DFT results

r2SCAN + SOC predicts that CoZr3S6 in R-3, rhombohedral has a magnetization due to electron spin of 0.11 T. r2SCAN + SOC gives NiRh2Cu in Pmm2, orthorhombic a magnetization due to electron spin of 0.51 T. r2SCAN + SOC gives diiron silicide in Pnma, orthorhombic a magnetization due to electron spin of 1.53 T. r2SCAN + SOC gives Co2Pd5Pt5 in C2/m, monoclinic a magnetization due to electron spin of 0.51 T. r2SCAN + SOC gives Co2Ga in I4/mmm, tetragonal a magnetization due to electron spin of 1.08 T. r2SCAN + SOC gives MoPt6In in P4/mmm, tetragonal a magnetization due to electron spin of 0.10 T. r2SCAN + SOC gives MnRhCuSn in F-43m, cubic a magnetization due to electron spin of 0.81 T. r2SCAN + SOC predicts that Sr2CuCl6 in P21/c, monoclinic has a magnetization due to electron spin of 0.05 T.